Computed values

Q: What does DFT-LDA give for a (110) slab of NbMo [Pm-3m, No. 221] (t_film = 13.6 Å)?
A: The near-Fermi-level density of states (DOS, window half-width ≈ 0.2 eV) is 0.823 states/eV per atom.

Q: What does TPSS give for Hf3Zr3CoBi2 [P-62m, No. 189]?
A: The near-Fermi-level density of states (DOS, window half-width ≈ 0.2 eV) is 0.756 states/eV per atom.

Task: estimate the r2SCAN meta-GGA result for Ca3PdGa3Sn2 [P-62m, No. 189] (remark: doubtful).
Answer: near-Fermi-level density of states (DOS, window half-width ≈ 0.2 eV) 0.334 states/eV per atom

Q: What does HSE06 hybrid DFT give for Na2WOCl5 [I4mm, No. 107]?
A: The near-Fermi-level density of states (DOS, window half-width ≈ 0.2 eV) is 0.383 states/eV per atom.

Q: What does rev-vdW-DF2 give for BAl3Sb2As2 [Cmm2, No. 35]?
A: The near-Fermi-level density of states (DOS, window half-width ≈ 0.2 eV) is 0.024 states/eV per atom.

Q: What does MS-PBEl give for Ti2NbAl5 [Pmmm]?
A: The near-Fermi-level density of states (DOS, window half-width ≈ 0.2 eV) is 0.400 states/eV per atom.

Q: What does rev-vdW-DF2 give for SnPtS2Te2 [P2/m, No. 10] (remark: doubtful: it relaxed to a cell whose proportions differ from the given one's by over 8%)?
A: The near-Fermi-level density of states (DOS, window half-width ≈ 0.2 eV) is 0.234 states/eV per atom.

Q: What does HSE12s give for Y2Si3Al3 [Pmmm, No. 47] (remark: doubtful: the k-mesh, or the interpolation on it, may be too coarse)?
A: The near-Fermi-level density of states (DOS, window half-width ≈ 0.2 eV) is 0.419 states/eV per atom.

Q: What does r2SCAN meta-GGA give for InGa4As3Sb2 [R3m]?
A: The near-Fermi-level density of states (DOS, window half-width ≈ 0.2 eV) is 0.021 states/eV per atom.

Task: estimate the HSE06 hybrid DFT result for hcp Cu [P63/mmc, No. 194].
Answer: near-Fermi-level density of states (DOS, window half-width ≈ 0.2 eV) 0.247 states/eV per atom and mean Fermi speed 13.01 10⁵ m/s

Task: estimate the HSEsol result for Co2ZnAl3 [P4/mmm, No. 123].
Answer: near-Fermi-level density of states (DOS, window half-width ≈ 0.2 eV) 0.213 states/eV per atom, spin polarization near E_F 4.24 % and largest atomic spin magnetic moment 1.005 Bohr magnetons

Task: estimate the HSE12 result for η-Ti3N2 [R-3m] (at 15 GPa).
Answer: near-Fermi-level density of states (DOS, window half-width ≈ 0.2 eV) 0.207 states/eV per atom

Q: What does BEEF-vdW give for NiCo4Ge2 [R-3m, No. 166] ((0001) biaxial strain, ε = -0.75%)?
A: The near-Fermi-level density of states (DOS, window half-width ≈ 0.2 eV) is 0.934 states/eV per atom, the spin polarization near E_F is -33.42 % and the largest atomic spin magnetic moment is 0.625 Bohr magnetons.

Task: estimate the r2SCAN+SOC result for Cu2HgGeTe2SSe [Cm, No. 8] (+2.4% [001] uniaxial strain).
Answer: near-Fermi-level density of states (DOS, window half-width ≈ 0.2 eV) 0.059 states/eV per atom, elastic strain energy 3.017 meV atom⁻¹ and axial stress under uniaxial loading (tensile positive) 1.619 GPa

Task: estimate the HSEsol result for the (100) surface of LaNi2SnP [P4/nmm] (8.5 Å film).
Answer: near-Fermi-level density of states (DOS, window half-width ≈ 0.2 eV) 0.510 states/eV per atom

Task: estimate the DFT (PBEsol) result for HfZr4In [P4/mmm, No. 123].
Answer: near-Fermi-level density of states (DOS, window half-width ≈ 0.2 eV) 1.144 states/eV per atom, G_Hill 33.29 GPa, Young's modulus (Voigt–Reuss–Hill average) 89.93 GPa, c11 161.6 GPa, c12 46.03 GPa and c13 91.43 GPa

Q: What does optB88-vdW give for Au [I4/mmm, No. 139]?
A: The near-Fermi-level density of states (DOS, window half-width ≈ 0.2 eV) is 0.287 states/eV per atom and the mean Fermi speed is 13.71 10⁵ m/s.

Q: What does r2SCAN meta-GGA give for V2Pt [Fmmm, No. 69] (lattice parameters set to V2Ni values)?
A: The near-Fermi-level density of states (DOS, window half-width ≈ 0.2 eV) is 0.853 states/eV per atom and the mean Fermi speed is 3.824 10⁵ m/s.

Q: What does r2SCAN meta-GGA give for Ge3Pb6C [R3m, No. 160]?
A: The near-Fermi-level density of states (DOS, window half-width ≈ 0.2 eV) is 0.238 states/eV per atom.

Q: What does DFT-LDA give for Ti2AuAg [I4/mmm, No. 139]?
A: The near-Fermi-level density of states (DOS, window half-width ≈ 0.2 eV) is 1.315 states/eV per atom and the mean Fermi speed is 3.698 10⁵ m/s.

Task: estimate the HSE06 hybrid DFT result for the (110) surface of Fe2AlSi [P4/mmm] (3.9 Å film).
Answer: near-Fermi-level density of states (DOS, window half-width ≈ 0.2 eV) 0.354 states/eV per atom and largest atomic spin magnetic moment 2.941 Bohr magnetons

Task: estimate the OFR2 result for Pd5SnTe2 [I4/mmm, No. 139] ((001) biaxial strain, ε = +2%).
Answer: near-Fermi-level density of states (DOS, window half-width ≈ 0.2 eV) 0.470 states/eV per atom

Q: What does BEEF-vdW give for LiAc2OsSe6 [Fm-3m, No. 225]?
A: The near-Fermi-level density of states (DOS, window half-width ≈ 0.2 eV) is 0.995 states/eV per atom.

Task: estimate the DFT (PBEsol) result for TiAu5 [P-62m, No. 189] (remark: doubtful: the average over energy may be far from the value at the Fermi level itself, and can even change the other way).
Answer: near-Fermi-level density of states (DOS, window half-width ≈ 0.2 eV) 0.638 states/eV per atom